DFT results

r²SCAN run on NaSr2IO6 in #14 finished: magnitude of the Sr quadrupole coupling constant = 31.4 MHz, max. NQR freq. (Sr) = 5.13 MHz, principal component of the electric field gradient at the iodine site = -0.31 ×10²¹ V/m², I-site field-gradient asymmetry parameter = 0.67, magnitude of the I quadrupole coupling constant = 5.21 MHz, max. NQR freq. (I) = 1.45 MHz